DFT results

- Y7Rh2Se2 (Imm2): r2SCAN hyperbolic bandwidth 0.00 eV, mean imaginary dielectric constant ε₂ due to interband transitions at wavelengths of 800 to 2500 nm 32
- Sr2RhPdAl4 (Amm2): r2SCAN hyperbolic bandwidth 0.00 eV, mean imaginary dielectric constant ε₂ due to interband transitions at wavelengths of 800 to 2500 nm 30
- Sr3In11 (Immm, orthorhombic): r2SCAN hyperbolic bandwidth 0.00 eV, mean imaginary dielectric constant ε₂ due to interband transitions at wavelengths of 800 to 2500 nm 46
- Mg2Ag3Ga4 (C2/m, monoclinic): r2SCAN hyperbolic bandwidth 0.00 eV, mean imaginary dielectric constant ε₂ due to interband transitions at wavelengths of 800 to 2500 nm 64
- SrTiPd6 (P4/mmm, tetragonal): r2SCAN hyperbolic bandwidth 0.00 eV, mean imaginary dielectric constant ε₂ due to interband transitions at wavelengths of 800 to 2500 nm 24
- Ca3Ni3Zn8 (Immm, orthorhombic): r2SCAN hyperbolic bandwidth 0.00 eV, mean imaginary dielectric constant ε₂ due to interband transitions at wavelengths of 800 to 2500 nm 42
- LaMg6Cu6 (Immm, orthorhombic): r2SCAN hyperbolic bandwidth 0.00 eV, mean imaginary dielectric constant ε₂ due to interband transitions at wavelengths of 800 to 2500 nm 58
- Sc4Cu2Ga5 (P2/m, monoclinic): r2SCAN hyperbolic bandwidth 0.00 eV, mean imaginary dielectric constant ε₂ due to interband transitions at wavelengths of 800 to 2500 nm 37
- CaPt2Zn3 (P6/mmm, hexagonal): r2SCAN hyperbolic bandwidth 0.00 eV, mean imaginary dielectric constant ε₂ due to interband transitions at wavelengths of 800 to 2500 nm 28
- Zr3TaC2N2 (R-3m, rhombohedral): r2SCAN hyperbolic bandwidth 0.00 eV, mean imaginary dielectric constant ε₂ due to interband transitions at wavelengths of 800 to 2500 nm 19
- La4Ag3Ga2 (P-3m1, trigonal): r2SCAN hyperbolic bandwidth 0.00 eV, mean imaginary dielectric constant ε₂ due to interband transitions at wavelengths of 800 to 2500 nm 41
- CaMg6In4 (P-6m2, hexagonal): r2SCAN hyperbolic bandwidth 0.00 eV, mean imaginary dielectric constant ε₂ due to interband transitions at wavelengths of 800 to 2500 nm 50
- Ba3PdCu (P2_1/m, monoclinic): r2SCAN hyperbolic bandwidth 0.00 eV, mean imaginary dielectric constant ε₂ due to interband transitions at wavelengths of 800 to 2500 nm 30
- FrKTe4 (P4/mmm, tetragonal): r2SCAN+rVV10 hyperbolic bandwidth 3.74 eV, mean imaginary dielectric constant ε₂ due to interband transitions at wavelengths of 800 to 2500 nm 3.4
- Ca2AgSn5 (I-42m): r2SCAN hyperbolic bandwidth 0.00 eV, mean imaginary dielectric constant ε₂ due to interband transitions at wavelengths of 800 to 2500 nm 50
- MgInSn2 (P4/mmm): r2SCAN hyperbolic bandwidth 0.00 eV, mean imaginary dielectric constant ε₂ due to interband transitions at wavelengths of 800 to 2500 nm 54